{"compound": "Ti6TaAl5", "space_group": "P2/m, #10", "method": "DFT (r2SCAN)", "cell volume (Z = 1) [Å³]": 195.9}
{"compound": "Th2ReOs3", "space_group": "Cmcm, #63", "method": "DFT (r2SCAN)", "volume of the unit cell (24 atoms) [Å³]": 461.3, "volume per atom [Å³]": 19.22}
{"compound": "Y2Ni3AlGe4", "space_group": "P-4m2, #115", "method": "DFT (r2SCAN)", "volume of the unit cell (Z = 1) [Å³]": 163.2, "volume per atom [Å³]": 16.32}
{"compound": "monoclinic Rb2MoO4", "method": "DFT (r2SCAN)", "cell volume (28 atoms) [Å³]": 566.7}
{"compound": "beta-GaSe", "method": "DFT (LDA)", "cell volume V (8 atoms) [Å³]": 188.9}
{"compound": "Ge31MoTe8Se24", "space_group": "Cm, #8", "method": "r2SCAN+rVV10", "unit cell volume [Å³]": 3099, "number of formula units Z": 2, "volume per atom [Å³]": 24.21}
{"compound": "Ga2TeSSe", "space_group": "Cc, #9", "method": "DFT-PBEsol", "unit cell volume [Å³]": 563.0, "number of atoms in the cell": 20}
{"compound": "CdGaBiTe", "space_group": "R3m, #160", "method": "MS-PBEl", "unit cell volume (hexagonal axes) [Å³]": 407.7, "number of formula units Z": 3}
{"compound": "BaPb6", "space_group": "Cmcm", "method": "DFT (r2SCAN)", "unit-cell volume (Z = 4) [Å³]": 1044}
{"compound": "CaCuAs", "space_group": "I41md, #109", "method": "DFT-PBEsol", "unit cell volume (12 atoms) [Å³]": 235.4}
{"compound": "CaCrO4·H2O", "space_group": "Pbca, #61", "method": "DFT (r2SCAN)", "unit-cell volume (72 atoms) [Å³]": 815.8}
{"compound": "CsRbI2Cl12", "space_group": "R-3m, #166", "method": "DFT (LDA)", "unit cell volume (hexagonal axes) [Å³]": 1310, "number of formula units Z": 3, "volume per atom [Å³]": 27.28}
{"compound": "Al2S3", "space_group": "R-3c", "method": "PET-OMAD-S (machine-learned potential)", "cell volume V (hexagonal axes, Z = 6) [Å³]": 512.6}
{"compound": "Pb2CGe", "space_group": "P3m1, #156", "method": "r2SCAN+D3(BJ)", "unit cell volume (Z = 1) [Å³]": 98.78, "volume per atom [Å³]": 24.70}
{"compound": "Hf2TiSe6", "space_group": "C2/m", "method": "optB88-vdW", "unit-cell volume [Å³]": 440.7, "number of formula units Z": 2}
{"compound": "Ga4Al3InAs6Sb2", "space_group": "Cm, #8", "method": "hybrid DFT (HSE06)", "cell volume V (32 atoms) [Å³]": 801.4}